First-principles data

YCuS$_2$ (P3m1, #156) was studied in DFT (r2SCAN), where its magnetic moment equals 0.00 μ_B/atom. Nb$_3$In in contact with AlN(10$\bar{1}$0) was studied in r²SCAN with HSE06 band edges (remark: this method failed its lab check), where its φ$_{Bn}$ equals 2.72 eV and its φ$_{Bp}$ equals 2.89 eV. Rb2CuCl4 (Cmce) (at 300 K) was studied in r²SCAN+rVV10, where its frequency at 50% cumulative lattice thermal conductivity for 100 nm grains equals 31 cm-1 and its frequency at 90% cumulative lattice thermal conductivity for 100 nm grains equals 95 cm-1. Within DFT-PBEsol, CaYIrRh$_3$ (R3m, #160) (strained +3.6% in shear between [0001] and [1$\bar{1}$00]) is found to have a lowest q = 0 optical phonon frequency ν$_{opt}$ (minus sign if imaginary) of 84.85 cm-1. Ho$_2$Cu$_2$In (P4/mbm, #127) was studied in DFT (r2SCAN) (remark: metallic, and in good metals electrons carry most of the heat), where its B/G ratio equals 2.29, its speed of sound (longitudinal) equals 3.72 km/s, its transverse acoustic velocity equals 1.95 km/s, its average sound velocity equals 2.18 km/s, its Debye temperature (Θ$_D$) equals 238 K and its glass limit of κ$_{lat}$ equals 0.57 W/mK. Within DFT (r2SCAN), Li$_8$TiS$_6$ (P6$_3$cm, #185) is found to have a calculated VBM–CBM gap of 2.66 eV. LiCr$_2$TaO$_6$ (R3, #146) was studied in r²SCAN+U, where its magnetic moment equals 0.00 μ_B/atom. Bi$_6$FeNb$_3$O$_{18}$ (P1, #1) was studied in r²SCAN+U, where its pressure derivative of the band gap equals 13.0 meV/GPa, its calculated band gap volume deformation potential equals -0.94 eV, its calculated hydrostatic deformation potential of the lowest direct gap (dE/d ln V) equals -0.73 eV, its logarithmic volume derivative of the magnetic moment equals 0.02 and its bulk modulus of elasticity equals 72.1 GPa. Within hybrid DFT (HSE06), a (11$\bar{2}$0) slab of HfNi$_2$As$_2$ (P$\bar{3}$m1, #164) (7.9-Å-thick slab) is found to have a vacuum work function of 4.67 eV. P$_{S}$ in pyrite-type ruthenium disulphide (in the growth environment that most promotes this defect) was studied in r²SCAN with HSE06 band edges (remark: further charges may be stable), where its formation energy (E$_F$ = E$_g$/2) equals 1.12 eV. Within DFT (r2SCAN), Hf$_3$Rh$_4$As$_4$ (Pm, #6) is found to have a mean Bader charge on hafnium atoms of 1.73 e, a mean Bader charge on rhodium atoms of -0.66 e and a mean Bader charge on arsenic atoms of -0.64 e. Sr(H$_2$PO$_2$)$_2$ (strontium hypophosphite) (C2/c, #15) was studied in r²SCAN+rVV10, where its 1D u$_{rms}$(Sr) at 0 K equals 0.044 Å, its 1D u$_{rms}$(H) at 0 K equals 0.137 Å, its 1D u$_{rms}$(P) at 0 K equals 0.053 Å and its 1D u$_{rms}$(O) at 0 K equals 0.068 Å. CaIr$_2$O$_6$ (Pnma, #62) was studied in DFT (r2SCAN), where its volume equals 11.7 A^3/atom. Within DFT (r2SCAN), CuOsF$_6$ (R$\bar{3}$, #148) is found to have a volume of 12.7 A^3/atom. Within DFT (r2SCAN), In2MnZnF6 (Fm-3m) (+1% biaxial strain in the (110) plane) is found to have a lowest q = 0 optical phonon frequency ν$_{opt}$ (minus sign if imaginary) of -43.64 cm-1. Within MS-PBEl, a (10$\bar{1}$1) slab of CaMg$_3$ (P6$_3$/mmc, #194) (7.9-Å-thick slab) is found to have a density of states within about 0.2 eV of the Fermi energy of 0.736 states/eV per atom.